Calculated properties

According to r2SCAN+SOC, hexagonal Hf₃Pd₂Al₃ (P6̄2m) has a unit cell volume of 145.8 Å³ and a number of atoms in the cell of 8.
At the DFT (r2SCAN) level, CaTh3C6 (R3c) shows a unit cell volume (hexagonal axes) of 960.0 Å³ and a number of atoms in the cell of 60.
At the r2SCAN+rVV10 level, Cs2ZnGeS4 (Fddd) shows a unit cell volume (Z = 8) of 1924 Å³.
At the WC level, monoclinic Ga₄Te₃SSe₂ (Cm) shows a unit cell volume of 624.2 Å³, a number of formula units Z of 2 and a volume per atom of 31.21 Å³.